When tetragonal Cu4S4Sc (I-42m, no. 121) is calculated with r²SCAN, the main component Vzz of the EFG tensor at Sc is 0.34 ×10²¹ V/m², the EFG asymmetry (Sc) is 0.00, the magnitude of CQ(Sc) is 1.81 MHz, the highest NQR transition frequency for Sc is 0.389 MHz, the main component Vzz of the EFG tensor at S is -2.51 ×10²¹ V/m² and the EFG asymmetry (S) is 0.04.
We ran r²SCAN on orthorhombic Co6CuGa5 (Immm, no. 71) and found that its main component Vzz of the EFG tensor at Cu is -0.20 ×10²¹ V/m², its EFG asymmetry (Cu) is 0.06, its magnitude of CQ(Cu) is 1.09 MHz and its highest NQR transition frequency for Cu is 0.543 MHz.
When hexagonal AuC2InNb4 (P-6m2, no. 187) is calculated with r²SCAN, the main component Vzz of the EFG tensor at In is -23.1 ×10²¹ V/m², the EFG asymmetry (In) is 0.00, the magnitude of CQ(In) is 430 MHz and the highest NQR transition frequency for In is 71.7 MHz.
When orthorhombic As2Cl2Cs5 (Cmce, no. 64) is calculated with r²SCAN+rVV10, the main component Vzz of the EFG tensor at As is -23.8 ×10²¹ V/m², the EFG asymmetry (As) is 0.44, the magnitude of CQ(As) is 179 MHz, the highest NQR transition frequency for As is 92.5 MHz, the main component Vzz of the EFG tensor at Cl is 0.55 ×10²¹ V/m² and the EFG asymmetry (Cl) is 0.15.
When orthorhombic B2NbO6Tl (Pna21, no. 33) is calculated with r²SCAN, the main component Vzz of the EFG tensor at Tl is -8.03 ×10²¹ V/m², the EFG asymmetry (Tl) is 0.93, the main component Vzz of the EFG tensor at Nb is 3.12 ×10²¹ V/m², the EFG asymmetry (Nb) is 0.35, the magnitude of CQ(Nb) is 24.1 MHz and the highest NQR transition frequency for Nb is 3.98 MHz.
We ran r²SCAN on trigonal AcIO6Zn (P312, no. 149) and found that its main component Vzz of the EFG tensor at Zn is 2.34 ×10²¹ V/m², its EFG asymmetry (Zn) is 0.00, its magnitude of CQ(Zn) is 6.91 MHz, its highest NQR transition frequency for Zn is 2.07 MHz, its main component Vzz of the EFG tensor at Ac is -26.7 ×10²¹ V/m² and its EFG asymmetry (Ac) is 0.00.
We ran r²SCAN on orthorhombic Cu8In2Zn (Immm, no. 71) and found that its main component Vzz of the EFG tensor at Zn is -1.64 ×10²¹ V/m², its EFG asymmetry (Zn) is 0.03, its magnitude of CQ(Zn) is 4.85 MHz, its highest NQR transition frequency for Zn is 1.46 MHz, its main component Vzz of the EFG tensor at In is 8.56 ×10²¹ V/m² and its EFG asymmetry (In) is 0.76.
We ran r²SCAN on orthorhombic Mg3Pd2Sn3 (Cmcm, no. 63) and found that its main component Vzz of the EFG tensor at Pd is -4.59 ×10²¹ V/m², its EFG asymmetry (Pd) is 0.76, its magnitude of CQ(Pd) is 73.2 MHz and its highest NQR transition frequency for Pd is 20.2 MHz.
We ran r²SCAN+rVV10 on USI3 (Imma) and found that its main component Vzz of the EFG tensor at S is 1.77 ×10²¹ V/m², its EFG asymmetry (S) is 0.46, its magnitude of CQ(S) is 2.97 MHz and its highest NQR transition frequency for S is 1.54 MHz.
We ran r²SCAN on CuSnP2 (I-42d) and found that its main component Vzz of the EFG tensor at Cu is -0.01 ×10²¹ V/m², its main component Vzz of the EFG tensor at Sn is 0.26 ×10²¹ V/m², its EFG asymmetry (Sn) is 0.00, its main component Vzz of the EFG tensor at P is -5.50 ×10²¹ V/m² and its EFG asymmetry (P) is 0.59.
When rhombohedral Al3FeO8Zn2 (R-3m, no. 166) is calculated with r²SCAN+U, the main component Vzz of the EFG tensor at Zn is -0.76 ×10²¹ V/m², the EFG asymmetry (Zn) is 0.00, the magnitude of CQ(Zn) is 2.23 MHz, the highest NQR transition frequency for Zn is 0.670 MHz, the main component Vzz of the EFG tensor at Fe is -4.33 ×10²¹ V/m² and the EFG asymmetry (Fe) is 0.00.
When orthorhombic Ag4Br6Na (Amm2, no. 38) is calculated with r²SCAN+rVV10, the main component Vzz of the EFG tensor at Na is 0.36 ×10²¹ V/m², the EFG asymmetry (Na) is 0.69, the magnitude of CQ(Na) is 0.910 MHz and the highest NQR transition frequency for Na is 0.490 MHz.
When monoclinic Bi3La6Sb2Se (C2/m, no. 12) is calculated with r²SCAN+rVV10, the main component Vzz of the EFG tensor at Sb is 1.16 ×10²¹ V/m², the EFG asymmetry (Sb) is 0.72, the magnitude of CQ(Sb) is 15.2 MHz, the highest NQR transition frequency for Sb is 4.22 MHz, the main component Vzz of the EFG tensor at Se is 1.92 ×10²¹ V/m² and the EFG asymmetry (Se) is 0.48.
We ran r²SCAN on tetragonal Ag2BaP2 (I4/mmm, no. 139) and found that its main component Vzz of the EFG tensor at P is 10.2 ×10²¹ V/m² and its EFG asymmetry (P) is 0.00.
When tetragonal Au3Ba2Bi4Mg (P-4m2, no. 115) is calculated with r²SCAN+rVV10, the main component Vzz of the EFG tensor at Ba is 2.91 ×10²¹ V/m², the EFG asymmetry (Ba) is 0.07, the magnitude of CQ(Ba) is 16.6 MHz, the highest NQR transition frequency for Ba is 8.32 MHz, the main component Vzz of the EFG tensor at Mg is -0.63 ×10²¹ V/m² and the EFG asymmetry (Mg) is 0.00.
When hexagonal InO3Tb (P63cm, no. 185) is calculated with r²SCAN, the main component Vzz of the EFG tensor at In is -13.6 ×10²¹ V/m², the EFG asymmetry (In) is 0.03, the magnitude of CQ(In) is 253 MHz and the highest NQR transition frequency for In is 42.2 MHz.
When Ca3RuO6 (R-3) is calculated with r²SCAN, the main component Vzz of the EFG tensor at Ca is -1.91 ×10²¹ V/m², the EFG asymmetry (Ca) is 0.15, the magnitude of CQ(Ca) is 1.89 MHz and the highest NQR transition frequency for Ca is 0.403 MHz.
When tetragonal CaSbY (I4/mmm, no. 139) is calculated with r²SCAN+rVV10, the main component Vzz of the EFG tensor at Ca is 2.25 ×10²¹ V/m², the EFG asymmetry (Ca) is 0.20, the magnitude of CQ(Ca) is 2.22 MHz, the highest NQR transition frequency for Ca is 0.474 MHz, the main component Vzz of the EFG tensor at Y is -4.32 ×10²¹ V/m² and the EFG asymmetry (Y) is 0.00.
When monoclinic Ga4InZn (C2/m, no. 12) is calculated with r²SCAN, the main component Vzz of the EFG tensor at Zn is -4.06 ×10²¹ V/m², the EFG asymmetry (Zn) is 0.14, the magnitude of CQ(Zn) is 12.0 MHz, the highest NQR transition frequency for Zn is 3.58 MHz, the main component Vzz of the EFG tensor at In is -2.41 ×10²¹ V/m² and the EFG asymmetry (In) is 0.13.
We ran r²SCAN on monoclinic Ba2O6SrTe (C2/m, no. 12) and found that its main component Vzz of the EFG tensor at Ba is -3.91 ×10²¹ V/m², its EFG asymmetry (Ba) is 0.74, its magnitude of CQ(Ba) is 22.3 MHz, its highest NQR transition frequency for Ba is 12.1 MHz, its main component Vzz of the EFG tensor at Sr is -1.22 ×10²¹ V/m² and its EFG asymmetry (Sr) is 0.75.
We ran r²SCAN on orthorhombic In4La3Pt4 (Immm, no. 71) and found that its main component Vzz of the EFG tensor at In is -8.09 ×10²¹ V/m², its EFG asymmetry (In) is 0.06, its magnitude of CQ(In) is 151 MHz and its highest NQR transition frequency for In is 25.2 MHz.
We ran r²SCAN on La4IrSi (P21/m) and found that its main component Vzz of the EFG tensor at Si is -1.77 ×10²¹ V/m² and its EFG asymmetry (Si) is 0.18.
When monoclinic Cl5CoHgTl (C2/c, no. 15) is calculated with r²SCAN+U+rVV10, the main component Vzz of the EFG tensor at Tl is 8.15 ×10²¹ V/m², the EFG asymmetry (Tl) is 0.30, the main component Vzz of the EFG tensor at Co is -2.05 ×10²¹ V/m², the EFG asymmetry (Co) is 0.72, the magnitude of CQ(Co) is 20.8 MHz and the highest NQR transition frequency for Co is 4.22 MHz.
We ran r²SCAN on tetragonal BBaGa2Ir2 (P4/mmm, no. 123) and found that its main component Vzz of the EFG tensor at Ba is -8.23 ×10²¹ V/m², its EFG asymmetry (Ba) is 0.00, its magnitude of CQ(Ba) is 47.0 MHz, its highest NQR transition frequency for Ba is 23.5 MHz, its main component Vzz of the EFG tensor at Ga is -0.45 ×10²¹ V/m² and its EFG asymmetry (Ga) is 0.00.